With HSE06, we obtain for LiLaO₂ (lithium lanthanum oxide) (P2₁/c, No. 14) a high-frequency dielectric constant of 3.90, an optical refractive index of 1.98, a birefringence of 0.023, a below-gap reflectance of 0.108 and an α_e of 6.15 Å³ per formula unit.
With r²SCAN+U and HSE06, we obtain for KMnF4 (P21/c) a high-frequency dielectric constant of 2.25, an ionic dielectric constant of 4.02, an optical refractive index of 1.50, a birefringence of 0.018, a below-gap reflectance of 0.040 and an α_e of 6.00 Å³ per formula unit.
Calculations on Ba₂MgP₂ (barium magnesium phosphide) (Cmc2₁, No. 36) with r²SCAN and r²SCAN+rVV10 yield a high-frequency dielectric constant of 7.56, an ionic dielectric constant of 8.00, an optical refractive index of 2.75, a birefringence of 0.113, a below-gap reflectance of 0.218 and an α_e of 24.7 Å³ per formula unit.
With r²SCAN+U and HSE06, we obtain for MgZnNiF₆ (magnesium zinc nickel fluoride) (P-31c, No. 163) a high-frequency dielectric constant of 2.25, an ionic dielectric constant of 3.59, an optical refractive index of 1.50, a birefringence of 0.018, a below-gap reflectance of 0.040 and an α_e of 6.90 Å³ per formula unit.
With r²SCAN and r²SCAN+rVV10, we obtain for K2ZnBr4 (P21) a high-frequency dielectric constant of 2.80, an ionic dielectric constant of 3.38, an optical refractive index of 1.67, a birefringence of 0.008, a below-gap reflectance of 0.064 and an α_e of 20.1 Å³ per formula unit.
With r2SCAN, we obtain for Cs₃Sc(PO₄)₂ (P-3m1, No. 164) a high-frequency dielectric constant of 3.02, a lowest zone-center optical phonon frequency of 57 cm⁻¹ and a max. Gamma-point phonon frequency (incl. LO/TO splitting) of 1104 cm⁻¹.
Calculations on Ge2SiAs3 (C2/m) with r²SCAN and r²SCAN+rVV10 yield a high-frequency dielectric constant of 11.4, an ionic dielectric constant of 0.78, an optical refractive index of 3.37, a birefringence of 0.390, a below-gap reflectance of 0.294 and an α_e of 26.0 Å³ per formula unit.
Calculations on Ba₂Zn₃F₁₀ (barium zinc fluoride) (C2/m, No. 12) with HSE06 yield a high-frequency dielectric constant of 2.37, an optical refractive index of 1.54, a birefringence of 0.012, a below-gap reflectance of 0.045 and an α_e of 15.3 Å³ per formula unit.